Simulation summary

Crystal  Space group  Functional  Result
AlSbO4  Pnc2  r2SCAN  switching energy barrier ΔE (upper limit) 209 meV atom⁻¹; polar well depth ΔE per atom (upper bound) 209 meV atom⁻¹; intrinsic coercive field Ec (upper bound) 197 MV/cm; excess energy of the non-polar reference phase over the polar crystal 209 meV atom⁻¹
K6MnSe4  P63mc  r2SCAN+rVV10  switching energy barrier ΔE (upper limit) 60.5 meV atom⁻¹; polar well depth ΔE per atom (upper bound) 60.5 meV atom⁻¹; excess energy of the non-polar reference phase over the polar crystal 60.5 meV atom⁻¹
AgSeF5  Cc  r2SCAN  switching energy barrier ΔE (upper limit) 130 meV atom⁻¹; polar well depth ΔE per atom (upper bound) 130 meV atom⁻¹; excess energy of the non-polar reference phase over the polar crystal 130 meV atom⁻¹
Ca3SiO5  P63mc  r2SCAN  switching energy barrier ΔE (upper limit) 244 meV atom⁻¹; polar well depth ΔE per atom (upper bound) 244 meV atom⁻¹; intrinsic coercive field Ec (upper bound) 75.9 MV/cm; excess energy of the non-polar reference phase over the polar crystal 244 meV atom⁻¹
Ga3AlN4  Pm  r2SCAN  switching energy barrier ΔE (upper limit) 501 meV atom⁻¹; intrinsic coercive field Ec (upper bound) 194 MV/cm; excess energy of the non-polar reference phase over the polar crystal 421 meV atom⁻¹
Li2VO(SO4)2  I4cm  r2SCAN+U  switching energy barrier ΔE (upper limit) 97.8 meV atom⁻¹
BaSi6N8  Imm2  r2SCAN  switching energy barrier ΔE (upper limit) 420 meV atom⁻¹; intrinsic coercive field Ec (upper bound) 79.1 MV/cm; excess energy of the non-polar reference phase over the polar crystal 420 meV atom⁻¹
CaY4Si3O13  P6_3  r2SCAN  switching energy barrier ΔE (upper limit) 127 meV atom⁻¹; polar well depth ΔE per atom (upper bound) 122 meV atom⁻¹; excess energy of the non-polar reference phase over the polar crystal 122 meV atom⁻¹